Computed values

At the DFT-LDA level, tetragonal ZrS2 (zirconium disulfide) (I41/amd) shows a volume of the conventional unit cell (Z = 4) of 263.5 Å³ and a volume per atom of 21.96 Å³. According to GGA-PBEsol, orthorhombic ordered Cd0.75Zn0.25Se (Cmmm) has a unit cell volume (16 atoms) of 344.3 Å³ and a volume per atom of 21.52 Å³.